First-principles data

When SnGe₂Si₅ (P-42m) (-1% uniaxial strain along [001]) is calculated with DFT (r2SCAN), the strain-induced change in total energy is 0.812 meV per atom and the stress along the uniaxial loading direction (positive for tension) is -1.107 GPa.

When hole-type charge carriers in ZnMgSeS (P3m1) is calculated with r²SCAN + SOC, the absolute Seebeck coefficient S(T = 300 K) at doping level N = 1e+18 cm⁻³ is 514 uV/K, the absolute Seebeck coefficient S(T = 300 K) at doping level N = 1e+19 cm⁻³ is 320 uV/K, the absolute Seebeck coefficient S(T = 300 K) at doping level N = 1e+20 cm⁻³ is 155 uV/K and the absolute Seebeck coefficient S(T = 300 K) at doping level N = 1e+21 cm⁻³ is 62 uV/K.

When Ba2Sr6Mg (P-6m2) is calculated with DFT (r2SCAN), the Ba-5d N(EF) per eV per Ba atom is 0.57 and the Sr-4d N(EF) per eV per Sr atom is 0.46.

When Al₄ZnRh₅ (P4/mmm) is calculated with DFT (r2SCAN), the interband part of Im ε(ω) at a photon energy of 0.5 eV is 32, the interband part of Im ε(ω) at a photon energy of 0.75 eV is 21, the interband part of Im ε(ω) at a photon energy of 1 eV is 23, the interband part of Im ε(ω) at a photon energy of 1.25 eV is 23, the interband part of Im ε(ω) at a photon energy of 1.5 eV is 20 and the interband part of Im ε(ω) at a photon energy of 2 eV is 17.

When ZrHfSb (I4/mmm) is calculated with DFT (r2SCAN), the Fermi-level density of states g(EF) in the presence of SOC is 0.58 per eV per atom.

We ran hybrid DFT (HSE06) on WTiZnBa₃O₉ (P3m1) and found that its magnetic moment is 0.0 μB per atom.

We ran DFT-PBEsol on pyrochlore Hf₂La₂O₇ (Fd-3m) and found that its crystal density is 8.08 g/cm3 and its E_hull (compound itself excluded from the hull) is -59 meV per atom. Experimentally, it has a density of 7.84 g/cm³ (pyrochlore).

We ran BEEF-vdW on Rh(Co) (next to 6 Co, 3 Ni and 3 Pd) in Ni₃Pd₂Co₂ (R3m) (25% Rh) (remark: doubtful) and found that its electronic density of states near the Fermi level (within about 0.4 eV) is 1.399 states/eV per atom.